NaAlSi3As2 [R3m] by DFT (r2SCAN) -> formation energy -0.3 eV per atom
MoZr2 [Cmcm] by DFT (r2SCAN) -> formation energy 0.0 eV per atom
Cd3Cs2Te4 [Ibam] by revTPSS -> formation energy -0.7 eV per atom
CoSe4Ti [P2/m] by r²SCAN+rVV10 -> formation energy -0.7 eV per atom
SrCa2Ga2 [P4/mbm] by BLYP (remark: doubtful: it includes the strain energy of another functional's geometry) -> formation energy -0.4 eV per atom
InNbO3 [P4mm] by SevenNet-0 (machine-learned potential) -> formation energy -2.0 eV per atom
HRe3 [Immm] by rev-vdW-DF2 -> formation energy 0.2 eV per atom
Cs3O8PmV2 [P-3m1] by DFT (r2SCAN) -> formation energy -2.8 eV per atom
LiNiPa2S5 [Cmc2_1] by DFT (r2SCAN) -> formation energy -1.6 eV per atom
Pd4Au3Pb [I4/mmm] by DFT (r2SCAN) -> formation energy -0.2 eV per atom
BaMgAu2V2O8 [P-3] by DFT (r2SCAN) -> formation energy -2.2 eV per atom
BiK2S2SbTe2 [Pm], superlattice with 3/3 periodicity by DFT-PBEsol -> formation energy -0.6 eV per atom
Hg2Pb2SeTe3 [Fmm2] by DFT (r2SCAN) -> formation energy -0.2 eV per atom
tetragonal BiBrO by revPBE (remark: it relaxed far from the starting structure) -> formation energy -1.0 eV per atom [experiment: formation enthalpy = -297 kJ/mol]
Ba3S6Sc2 [I4/mmm] by r²SCAN-L -> formation energy -2.3 eV per atom
Am6O12U [R-3] by DFT (r2SCAN) -> formation energy -3.4 eV per atom
B2CrMn6 [Immm] by DFT (r2SCAN) -> formation energy -0.1 eV per atom
FePt2W [P4/mmm] by DFT (r2SCAN) -> formation energy -0.3 eV per atom
AlNbTi [Imm2] by r²SCAN+SOC (remark: doubtful: it includes the strain energy of another functional's geometry) -> formation energy -0.3 eV per atom
URh2Si2 [P4/nmm] by hybrid DFT (HSE06) (remark: doubtful: it includes the strain energy of another functional's geometry) -> formation energy -1.2 eV per atom
LaAuS2 [Pnnm] by DFT (r2SCAN) -> formation energy -1.6 eV per atom
CrGa2Te4 [P-3m1] by r²SCAN+rVV10 -> formation energy -0.4 eV per atom
GaNTi2 [R-3m] by hybrid DFT (HSE06) -> formation energy -1.2 eV per atom
Rh12Si7Y2 [P-3] by DFT (r2SCAN) -> formation energy -1.0 eV per atom